Computed values

Q: What does the tool for HSE06 with many-body dispersion give for the hafnium telluride HfTe2 in P-3m1 (scheme: MBD-FI, parts: layers)?
A: The exfoliation energy in HSE06 without a dispersion term is -1.6 meV/Å².